Calculated properties

At the r²SCAN+rVV10 level, Ge3Te2Se (P3m1) (at a temperature of 300 K) shows a median velocity of phonons carrying heat along the best-conducting direction of 1.3 km/s and a median τph (heat carriers, highest-κ direction) of 5.3 ps.
At the r²SCAN level, the SrPtIn6(001) surface (P4/mmm) (Sr-terminated, with In beneath and, on the other side, In-terminated, with 2 In beneath) shows an average surface energy of 0.67 J/m² and a directionally averaged mean tensile surface stress f of 0.9 N/m.